Calculated properties

- Ga5As3S3 (space group Pmm2, #25): HSE06 + spin-orbit coupling Seebeck coefficient along a at zero doping and T = 900 K 164 μV K⁻¹, intrinsic Sbb(900 K) -1088 μV K⁻¹, Sc (undoped, 900 K) -466 μV K⁻¹
- CdZnTeSe (space group R3m): r²SCAN+rVV10 shifted to the HSE06 gap refractive index extrapolated to infinite wavelength 2.61, high-frequency relative permittivity 6.79, real refractive index (589 nm) 2.86, birefringence Δn at long wavelengths 0.006, birefringence at 589 nm 0.079, photon energy hν at the 1 per micron onset of direct absorption 1.74 eV